First-principles data

| Compound | Space group | System | Theory | Result |
|---|---|---|---|---|
| Au₆Cu₂Pd | C2/m, monoclinic | - | DFT-r2SCAN | mean interband ε2 from 800 to 2500 nm 18 |
| Au₈Ga₃Sn₂ | C2/m, monoclinic | - | DFT-PBEsol | volume 20.1 Å³ per atom |
| antiperovskite GeOSr₃ | Pnma, orthorhombic | (100) facet, 3.5 Å thick | DFT-HSE06 | mean distance to the nearest neighbour 2.571 Å; distance between the film's outermost nuclei 2.147 Å; shortest distance between two atoms 2.406 Å |
| AlF₅Mn | C2/c, monoclinic | - | r2SCAN+U | elastic constant (C11) 231 GPa; elastic constant (C12) 21.3 GPa; elastic constant (C13) 78.8 GPa; elastic constant (C22) 111 GPa; elastic constant (C23) 39.0 GPa; elastic constant (C33) 161 GPa |
| GeRuY | Pnma, orthorhombic | - | DFT-r2SCAN | plasma frequency 2.94 eV; rms Fermi velocity 2.76 ×10⁵ m/s; resistivity times mean free path 17.0 ×10⁻¹⁶ Ω m²; lowest plasma frequency 2.12 eV; highest plasma frequency 3.71 eV; resistivity times mean free path along best axis 11.7 ×10⁻¹⁶ Ω m² |
| C₆LaN₉ | Cmcm, orthorhombic | - | DFT-r2SCAN | vibrational free energy (50 K) 121 meV/atom; vibrational free energy (100 K) 119 meV/atom; vibrational free energy (200 K) 108 meV/atom; vibrational free energy (298 K) 91 meV/atom; vibrational free energy (600 K) 9 meV/atom; vibrational free energy (1000 K) -148 meV/atom |
| CaCuGa₆ | P4/mmm, tetragonal | - | DFT-r2SCAN | field gradient Vzz (Ca) 0.72 ×10²¹ V/m²; field gradient's asymmetry (Ca) 0.00; quadrupole coupling size (Ca) 0.706 MHz; highest NQR line (Ca) 0.151 MHz; field gradient Vzz (Cu) 1.10 ×10²¹ V/m²; field gradient's asymmetry (Cu) 0.00 |
| Al₂B₂Mn₃ | Cmmm, orthorhombic | - | r2SCAN+DMFT at 600 K with a fixed double counting | magnetic ions' share of the states at the poorer edge of the gap by DMFT, taken as 0 if there is no gap or a wide band sets it 0.00 % |